First-principles data

Y2Sc4In2PN (I4/mmm)
functional: rev-vdW-DF2
remark: doubtful: the cell and its end members may not have kept one structure
ΔH$_{mix}$ relative to YSc$_2$InN (P4/mmm) and YSc$_2$InP (P4/mmm): -9.360 meV/atom